| Crystal | Symmetry | System | Theory | Root-mean-square displacement of Pt along one axis at 298 K by PBEsol [Å] |
|---|---|---|---|---|
| Rh2Pt | Pnma | element: Pt | PBEsol, harmonic | 0.054 |